DFT results

At the r2SCAN+rVV10 level, amorphous Si36La14Te50 oxide (remark: a learned potential made the glass; this method failed its lab check; its conductivities tend to be low) shows a Allen-Feldman thermal conductivity (100 K) of 0.311 W/(m K), a Allen-Feldman thermal conductivity (150 K) of 0.398 W/(m K), a Allen-Feldman thermal conductivity (200 K) of 0.455 W/(m K), a Allen-Feldman thermal conductivity (250 K) of 0.494 W/(m K), a Allen-Feldman thermal conductivity (400 K) of 0.560 W/(m K) and a Allen-Feldman thermal conductivity (500 K) of 0.583 W/(m K).

At the r²SCAN level, Ca6Zn5Sn intermetallic (space group Immm, No. 71) shows a mean Bader basin volume (Ca) of 15.4 Å³, a mean Bader basin volume (Zn) of 33.1 Å³ and a mean Bader basin volume (Sn) of 43.4 Å³.

At the HISS level, V5Ni intermetallic (space group Cmmm, No. 65) (6 GPa) shows a density of states within about 0.2 eV of the Fermi level of 0.737 states/eV per atom.

At the r²SCAN level, K4PtO4 (potassium platinum oxide) (space group I4/m, No. 87) shows a net magnetic moment of 0.22 μB per atom.

According to r²SCAN, Sr3Pd2Au2Si4 (strontium palladium gold silicide) (space group Immm, No. 71) has a colour CIELAB (L*) of 76, a colour CIELAB (a*) of -1, a colour CIELAB (b*) of 9 and a colour CIELAB (C*) of 9.

According to rVV10, Sn3TeSe8 (space group R-3m, No. 166) (remark: without LO-TO splitting) has a highest zone-center phonon frequency of 222 cm⁻¹.

At the HSE06 level, NbWNiAl3 (space group R3m) shows a volume of 14.1 Å³ per atom.

At the SevenNet-0 (machine-learned potential) level, PdAl4Si (space group I41/amd) shows a lowest optical phonon at the zone centre (negative if imaginary) of 98.18 cm⁻¹.

At the HSE06 level, YSnSe (yttrium tin selenide) (space group P4/nmm, No. 129) shows a calculated band gap with spin-orbit coupling of 0.00 eV.

According to r2SCAN+U, LiTl2CeBr6 (lithium thallium cerium bromide) (space group P21/c, No. 14) has a mean Bader basin volume (Li) of 4.1 Å³, a mean Bader basin volume (Tl) of 32.9 Å³, a mean Bader basin volume (Ce) of 20.8 Å³ and a mean Bader basin volume (Br) of 39.7 Å³.

According to r²SCAN, C14 Laves phase Ru2Lu has a bulk modulus of 190 GPa.

At the PBEsol level, Nb5Ge3 (space group I4/mcm) (+1% biaxial strain in the (100) plane, other dimensions held) shows a density of states within about 0.4 eV of the Fermi level of 0.459 states/eV per atom, an energy relative to the unstrained cell of 4.703 meV/atom and a mean in-plane stress, positive in tension of 4.459 GPa.

At the r2SCAN+rVV10 level, ScAl3 (111)/Sm (0001) shows a work of separation of 2.48 J/m², a shortest distance across of 2.96 Å and a contact potential of 1.06 eV.

At the r²SCAN level, In6Ga intermetallic (space group C2/m, No. 12) (remark: elastically unstable) shows an elastic constant (C11) of 51.9 GPa, an elastic constant (C12) of 38.2 GPa, an elastic constant (C13) of 33.2 GPa, an elastic constant (C22) of 66.1 GPa, an elastic constant (C23) of 24.3 GPa and an elastic constant (C33) of 67.3 GPa.

At the r²SCAN level, TiTa4Nb5 intermetallic (space group P4/mmm, No. 123) shows an elastic constant (C11) of 241 GPa, an elastic constant (C12) of 137 GPa, an elastic constant (C13) of 139 GPa, an elastic constant (C33) of 238 GPa, an elastic constant (C44) of 34.9 GPa and an elastic constant (C66) of 42.1 GPa.

At the r2SCAN and HSE06 level, AgIrF5 (silver iridium fluoride) (space group C2/c, No. 15) shows an electronic permittivity of 2.88, an ionic permittivity of 2.08, a refractive index of 1.70, a birefringence of 0.115, a reflectance below the gap of 0.067 and an electronic polarisability of 10.1 Å³ per formula unit.

According to GW (G0W0 from r2SCAN), ZrSrGe2O7 (space group C2, No. 5) has a calculated least direct gap of 6.63 eV, a quasiparticle weight at valence top of 0.78, a quasiparticle weight at conduction bottom of 0.84, a calculated band gap with spin-orbit coupling of 6.63 eV and a calculated least direct gap with spin-orbit coupling of 6.63 eV.

At the r²SCAN level, BaSm2O4 (space group Pnma) (at 300 K) shows a median free path (heat carriers) of 24 nm, a median speed (heat carriers) of 2.4 km/s and a median lifetime (heat carriers) of 9.9 ps.

According to r2SCAN+rVV10 with HSE06 band edges, a La_Hg center in MgHgSn2As4 (magnesium mercury tin arsenide) (space group I-4, No. 82) (defect formation energy minimized over growth conditions) (remark: further charges may be stable) has a formation energy with Fermi level at valence band top (charge +1) of 1.22 eV and a formation energy with Fermi level at valence band top (charge 0) of 1.67 eV.

According to HSE06, Ce2HoYN4 (cerium holmium yttrium nitride) (space group P2/m, No. 10) (remark: 4f levels left out) has a calculated band gap of 0.00 eV.

At the optPBE-vdW level, BaSr2Fe2Si4O14 (space group C2) shows a largest spin moment on one atom of 3.853 μB.

At the SCAN level, MnWO4 (manganese tungsten oxide) (space group P2/c, No. 13) shows a formation energy of -2.27 eV per atom. When it is measured, the formation enthalpy is -1305.4 kJ/mol (298 K).

At the r²SCAN level, dilute-limit Pt incorporation in MnFe6Ga6 intermetallic (space group Immm, No. 71) (remark: it replaces Fe) shows a heat of solution at saturation of 0.98 eV, a change of volume of 8.5 Å³ per solute atom and a solute moment of 0.2 μB.

At the r2SCAN+rVV10 level, Ca5BiP2 (space group I4/mcm) shows a field gradient Vzz (Bi) of -8.64 ×10²¹ V/m², a field gradient's asymmetry (Bi) of 0.00, a quadrupole coupling size (Bi) of 88.2 MHz, a highest NQR line (Bi) of 14.7 MHz, a field gradient Vzz (P) of -1.79 ×10²¹ V/m² and a field gradient's asymmetry (P) of 0.11.

At the r2SCAN+rVV10 level, an As_Se center in BeSe (beryllium selenide) (space group P-3m1, No. 164) (on 1 of 18 sublattice sites) (remark: doubtful: it includes the strain energy of another functional's geometry) shows a substitution energy of 2.72 eV.

According to r²SCAN, NbReSi (niobium rhenium silicide) (space group Ima2, No. 46) has a reflectance (450 nm) of 54 %, a reflectance (550 nm) of 57 %, a reflectance (633 nm) of 55 % and a reflectance (650 nm) of 54 %.

At the r²SCAN level, LiDyS2 (lithium dysprosium sulfide) (space group R-3m, No. 166) shows a highest polar longitudinal frequency of 359 cm-1.

According to rev-vdW-DF2, C14 TiCr2 (space group P63/mmc) (remark: doubtful: it includes the strain energy of another functional's geometry) has a formation energy of -0.09 eV per atom.

According to HSE06, the Al_Hf–Ti_Hf complex in HfZrO4 (hafnium zirconium oxide) (space group Pc, No. 7) (ordered alloy structure) (remark: Al_Hf–Ti_Hf can rearrange into a lower defect; shallow levels aren't counted) has a lowest stable charge of -3 e.

According to r2SCAN + spin-orbit coupling, hole-type charge carriers in Be2Ge2As3P (space group C2, No. 5) (remark: The undoped crystal's own electrons and holes change the coefficient by 10 μV/K or more up to 10¹⁸ per cm³ at 900 K, and the second set's often at heavier doping and lower temperature too. Those values hang on the gap, and on giving electrons and holes the same relaxation time. r2SCAN usually makes a gap too narrow. HSE06 gives these bands a gap of 1.24 eV) has a Seebeck coefficient at 300 K (doping 1e+18 per cm³) of 399 μV/K, a Seebeck coefficient at 300 K (doping 1e+19 per cm³) of 225 μV/K, a Seebeck coefficient at 300 K (doping 1e+20 per cm³) of 101 μV/K and a Seebeck coefficient at 300 K (doping 1e+21 per cm³) of 36 μV/K.

According to r²SCAN, Hf5MnCo4 intermetallic (space group P4/mmm, No. 123) has a log moment slope with log volume of 1.74 and a hydrostatic bulk modulus of 156 GPa.

According to r2SCANh, Al3In3NP5 (space group P3m1, No. 156) (+1% [1-100] uniaxial strain) (remark: doubtful) has a calculated band gap of 0.27 eV.